{"formula": "Pt3MgBa2Ge4", "sg": "No. 115", "xc": "r2SCAN meta-GGA", "ΔH_f [eV/atom]": -0.7}
{"formula": "Au2MgSe4", "sg": "No. 88", "xc": "r²SCAN+rVV10", "remark": "doubtful: it includes the strain energy of another functional's geometry", "ΔH_f [eV/atom]": -0.4}
{"formula": "Ag2GeS3", "sg": "Cmc21", "xc": "MACE-MPA-0 (machine-learned potential)", "ΔH_f [eV/atom]": -0.2, "observed": "formation enthalpy -198 kJ/mol (298 K, EMF)"}
{"formula": "Ge7F16", "sg": "No. 9", "xc": "r²SCAN+rVV10", "ΔH_f [eV/atom]": -2.3}